DFT results

triclinic NbBr5 (#2) was studied in HSE06, where its calculated minimum vertical gap between the valence and conduction bands equals 2.72 eV. orthorhombic Ga2SrTe4 (#66) was studied in ensemble Monte Carlo (on r2SCAN's valleys corrected by HSE06), where its relative decrease in electron velocity between the peak-velocity field and twice that field equals 24 %, its maximum electron drift velocity equals 0.96 10⁷ cm/s, its electric field to reach 90% of the maximum electron drift velocity equals 26 kV/cm, its μ_e along the field (Monte Carlo) equals 360 cm2/V·s, its field strength at which the electron drift velocity v_d peaks equals 35 kV/cm and its mean electron energy ⟨E⟩ (F = 20 kV/cm) equals 0.075 eV. cubic Sc16NiMg7O32 (#215) was studied in r2SCAN0, where its calculated electronic band gap equals 6.3 eV. Ge/AlAs0.75Sb0.25 on GaAs(110) was studied in HSE06+SOC (remark: this method failed a lab check: barrier for electrons), where its conduction band step from Ge to AlAs0.75Sb0.25 equals -0.193 eV. cubic La7Sr (#225) was studied in r2SCAN, where its CIELAB lightness L* equals 86, its CIELAB a* equals 1, its CIELAB b* equals -2 and its colour coordinate C* (CIELAB) equals 2. Sr4ZnGa3 (Imm2) was studied in r2SCAN, where its enthalpy of formation equals -0.4 eV atom⁻¹. La2YPd4Sn3 (P-4m2) was studied in r2SCAN, where its ε″ (interband, 3 eV) equals 9.6 and its ε″ (interband, 5 eV) equals 7.2. Within r2SCAN+rVV10, hexagonal NpBr3 (#176) is found to have a modulus of elasticity in shear of 18.5 GPa, a Young's modulus (Y) of 47.3 GPa, a Poisson's ratio (μ) of 0.28, a mass density of 6.65 g/cm^3, a bulk modulus of 34.8 GPa and an A_U of 1.2. When it is measured, the density is 6.62 g/cm³ (α, hexagonal). Within r2SCAN shifted to the HSE06 gap, tetragonal OsLiRbO4 (#82) is found to have a calculated E_onset − E_g of 0.12 eV, a direct optical absorption onset E_onset at 10 μm⁻¹ of 2.59 eV, a direct absorption coefficient at 589 nm of 0.00 per μm and a theoretical maximum power conversion efficiency of a 0.5 μm thick solar cell from direct absorption of 6.8 %. TiNiPd2 (P4/mmm) was studied in r2SCAN, where its per-atom electron population of the occupied Ti(3d) states equals 2.7, its DOS-weighted average of E − E_F over occupied Ti 3d states equals -3.20 eV, its per-atom electron population of the occupied Ni(3d) states equals 8.9, its DOS-weighted average of E − E_F over occupied Ni 3d states equals -2.10 eV, its per-atom electron population of the occupied Pd(4d) states equals 9.2 and its DOS-weighted average of E − E_F over occupied Pd 4d states equals -4.27 eV. Within r2SCAN, tetragonal Co2MgO4 (#91) is found to have a mean linear thermal expansion coefficient at room temperature within the full quasi-harmonic approximation (r2SCAN) of 6.1 10⁻⁶/K, an absolute ratio of negative- to positive-Grüneisen mode contributions to thermal expansion at room temperature, calculated with r²SCAN of 0.00 % and a r2SCAN lattice thermal conductivity to linear CTE ratio κ_L/α at room temperature of 5.20 MW/m. DyIrGe (Pnma) was studied in r2SCAN, where its modulus of elasticity in shear equals 70 GPa and its Young's modulus (Y) equals 182 GPa. tetragonal Zn2Pt3Mg (#123) was studied in r2SCAN, where its bulk elastic modulus equals 174 GPa. Within PET-OMAD-S (machine-learned potential), Ga3Al2P4Sb (R3m) is found to have a lowest Γ-point phonon frequency excluding acoustic modes (imaginary reported as negative) of 40.26 cm^-1. Within r2SCAN, monoclinic Sn2P2S6 (#14) is found to have a wavenumber of the most intense infrared band of 554 cm^-1, an IR intensity of the most intense mode of 1038 km/mol, a sum of infrared (IR) band intensities of 4486 km/mol and a highest polar longitudinal optical phonon frequency of 593 cm^-1. monoclinic NpY2Rb2S6 (#12) was studied in r2SCAN+rVV10, where its avg. Bader charge (Rb) equals 0.83 e, its avg. Bader charge (Y) equals 2.03 e, its avg. Bader charge (Np) equals 2.05 e and its avg. Bader charge (S) equals -1.29 e. V(Mo)⁰ in orthorhombic MoBa2O5 (#33) (Mo-rich chemical potentials) was studied in r2SCAN, where its ΔM_tot equals 0.0 μB. monoclinic CuCo5 (#6) was studied in r2SCAN, where its calculated electronic band gap equals 0.0 eV. Within r2SCAN+U+rVV10, tetragonal FeSb2C6O6F12 (#128) is found to have a modulus of elasticity in shear of 8 GPa and a Young's modulus (Y) of 20 GPa. Within MACE-MPA-0 (machine-learned potential), trigonal ZnLiNaO2 (#156) (uniaxial strain ∥ [0001]: -3.6%) is found to have a cell volume per atom of 11 Å³ per atom. orthorhombic Be4Si2O9H2 (#36) was studied in vdW-DF2, where its enthalpy of formation equals -2.7 eV atom⁻¹. Diffusion of the S(Si)-V(Si) complex in 3C-SiC (singly positive, unpaired electrons: 1) was studied in RPA+ on HSE06's orbitals (remark: The program warned of gap_may_close and lost_moment; this method missed its lab check), where its three-dimensional diffusion barrier equals 6.20 eV. Within r2SCAN+rVV10, monoclinic Bi3Al2Ba2 (#12) (remark: metallic, and in good metals electrons carry most of the heat) is found to have a ratio of bulk modulus to shear modulus of 2.18, a longitudinal acoustic velocity of 2.77 km/s, a transverse wave speed c_T of 1.48 km/s, an average elastic wave velocity v_m of 1.65 km/s, a characteristic Debye temperature Θ of 150 K and a theoretical minimum κ_L of 0.30 W m⁻¹ K⁻¹. tetragonal Ga6AgBa (#123) was studied in HSE06, where its cell volume per atom equals 21 Å³ per atom.